Bi2CuPtO6 in P21/c, at 300 K
functional: r2SCAN
frequency ω at which the normalized cumulative κL of 100 nm grains reaches 50%: 53 cm⁻¹
frequency ω at which the normalized cumulative κL of 100 nm grains reaches 90%: 164 cm⁻¹

Sn2ZnMgAs4 in No. 82, at 300 kelvin
functional: r²SCAN+rVV10
frequency ω at which the normalized cumulative κL of 100 nm grains reaches 50%: 52 cm⁻¹
frequency ω at which the normalized cumulative κL of 100 nm grains reaches 90%: 122 cm⁻¹